Formula  Space group  Case  Method  Remark  Result
CaEuAu₂In₄  Amm2  -  r2SCAN meta-GGA  -  5s orbital population per In atom (occupied states) 1.2; occupied In 5s band centre relative to EF -5.76 eV; 5p orbital population per In atom (occupied states) 2.3; occupied In 5p band centre relative to EF -2.85 eV
Fd-3m YPt2(100) on F-43m BeS(100)  -  -  r2SCAN+rVV10  -  minimum interfacial distance 2.14 Å; dipole-induced potential shift at the interface -0.74 eV
YRh2Sn  I4/mmm  +3% shear strain between [110] and [001]  HSE06 hybrid DFT  without LO-TO splitting  highest phonon wavenumber at q = 0 (without LO–TO splitting) 215 cm⁻¹
La2YPt3Ge4  P-4m2  -  r2SCAN meta-GGA  -  electric field gradient Vzz at La 7.25 ×10²¹ V/m²; asymmetry parameter η of the La EFG tensor 0.47; magnitude of the La quadrupole coupling constant 36.1 MHz; highest La NQR frequency 7.56 MHz; electric field gradient Vzz at Y 0.77 ×10²¹ V/m²; asymmetry parameter η of the Y EFG tensor 0.00